Calculated properties

We ran revTPSS on NiB (space group P6$_{3}$/mmc) and found that its cell volume (4 atoms) is 33.24 Å³.
When LiCd2IO6 (space group R-3) is calculated with r2SCAN meta-GGA, the unit cell volume (hexagonal axes) is 348.9 Å³ and the number of atoms in the cell is 30.
When NaZnP (space group P4/nmm) is calculated with r2SCAN meta-GGA, the unit cell volume is 111.9 Å³ and the number of atoms in the cell is 6.
We ran r2SCAN meta-GGA on Ba$_{3}$Er$_{2}$O$_{5}$F$_{2}$ (space group I4/mmm) and found that its cell volume V is 425.0 Å³ and its number of formula units Z is 2.
We ran HSE06 hybrid DFT on ordered In$_{0.75}$Ga$_{0.25}$As$_{0.25}$P$_{0.25}$Sb$_{0.5}$ (space group Cm) and found that its unit-cell volume (16 atoms) is 468.8 Å³.
When CaMgTe$_{2}$ (space group R$\bar{3}$m) is calculated with r2SCAN+rVV10, the unit cell volume (hexagonal axes, 12 atoms) is 347.2 Å³.
When Ba$_{2}$ZrTiO$_{6}$ (space group P4/mmm) is calculated with SevenNet-l3i5 (machine-learned potential), the unit cell volume is 142.5 Å³ and the number of formula units Z is 1.
When BiRu2O6 (space group P-31m) is calculated with r2SCAN meta-GGA, the cell volume is 115.2 Å³ and the number of atoms in the cell is 9.
We ran r2SCAN+rVV10 on K$_{2}$MgGeO$_{4}$ (space group Pca2$_{1}$) and found that its cell volume V (64 atoms) is 969.0 Å³.
We ran HSE12s on ordered Cd$_{0.75}$Zn$_{0.25}$Pt (space group I4/mmm) and found that its conventional cell volume (16 atoms) is 261.9 Å³.
We ran r2SCAN meta-GGA on Ca$_{5}$Al$_{9}$ (space group R$\bar{3}$m) and found that its volume of the unit cell (hexagonal axes, 42 atoms) is 945.4 Å³.
We ran r2SCAN meta-GGA on AlSiAsO$_{5}$ (space group P$\bar{1}$) and found that its volume of the unit cell is 204.2 Å³ and its number of atoms in the cell is 16.
When HfPd2Cu (space group P4/mmm) is calculated with DFT (PBEsol), the unit-cell volume is 60.26 Å³ and the number of formula units Z is 1.
We ran DFT (PBE) on SrNb$_{3}$O$_{6}$ (space group R3m) and found that its cell volume V (hexagonal axes) is 366.2 Å³ and its number of formula units Z is 3.
We ran r2SCAN meta-GGA on K2ZnCl2F2 (space group I4/mmm) and found that its volume of the conventional unit cell (Z = 2) is 273.7 Å³.
When CuAlGe$_{2}$P$_{4}$ (space group Pc) is calculated with r2SCAN meta-GGA, the cell volume is 310.9 Å³ and the number of formula units Z is 2.
We ran DFT (PBEsol) on YInSe$_{3}$ (space group P2$_{1}$/m) and found that its unit-cell volume is 292.8 Å³, its number of atoms in the cell is 10 and its volume per atom is 29.28 Å³.
When Ca$_{3}$Pd$_{4}$In$_{4}$ (space group I$\bar{4}$3m) is calculated with r2SCAN meta-GGA, the unit cell volume (22 atoms) is 532.6 Å³.
When UAsSe (space group I4/mmm) is calculated with DFT (PBEsol), the volume of the conventional unit cell (Z = 4) is 249.8 Å³.
When YBi2F11 (space group Ibam) is calculated with r2SCAN meta-GGA, the volume of the conventional unit cell is 893.8 Å³ and the number of atoms in the cell is 56.
We ran HISS on GeS$_{2}$ (space group I4$_{1}$/amd) and found that its volume of the conventional unit cell is 249.8 Å³ and its number of atoms in the cell is 12.
When BiGaO3 (space group Pcca) is calculated with HSE06 hybrid DFT, the cell volume (Z = 4) is 280.4 Å³.
We ran r2SCAN meta-GGA on Zr2NiGe (space group P21/m) and found that its volume of the unit cell (8 atoms) is 143.4 Å³ and its volume per atom is 17.92 Å³.
We ran HSE12s on LaAg2Al3 (space group P6/mmm) and found that its unit-cell volume is 120.2 Å³ and its number of formula units Z is 1.